First-principles data

LiTaO3 in C2/m was studied in r2SCAN, where its average Li Bader charge equals 0.91 e, its average Ta Bader charge equals 3.00 e and its average O Bader charge equals -1.30 e.
Within r2SCAN, Au₅HfMg₄ in P4/mmm is found to have an average Mg Bader charge of 1.62 e, an average Hf Bader charge of 1.65 e and an average Au Bader charge of -1.62 e.
CoF₆FeFr in Imma was studied in r2SCAN+U, where its average Fr Bader charge equals 0.96 e, its average Co Bader charge equals 1.57 e, its average Fe Bader charge equals 2.14 e and its average F Bader charge equals -0.78 e.
AgAu₅Cu₆ in Cmmm was studied in r2SCAN, where its average Cu Bader charge equals 0.33 e, its average Ag Bader charge equals 0.02 e and its average Au Bader charge equals -0.40 e.
Within r2SCAN, Cu₄Mg₃Sc in P4/mmm is found to have an average Sc Bader charge of 1.50 e, an average Mg Bader charge of 1.55 e and an average Cu Bader charge of -1.54 e.
C₇H₉NO₃ in P2₁2₁2₁ was studied in r2SCAN+rVV10, where its average C Bader charge equals 0.17 e, its average H Bader charge equals 0.07 e, its average O Bader charge equals -0.74 e and its average N Bader charge equals 0.37 e.
Within r2SCAN, Cu₂Ga₅Mg₄ in P2/m is found to have an average Mg Bader charge of 1.57 e, an average Cu Bader charge of -1.07 e and an average Ga Bader charge of -0.83 e.
Tl2BaNb2O7 in C2/m was studied in r2SCAN+rVV10, where its average Tl Bader charge equals 0.76 e, its average Ba Bader charge equals 1.58 e, its average Nb Bader charge equals 2.82 e and its average O Bader charge equals -1.25 e.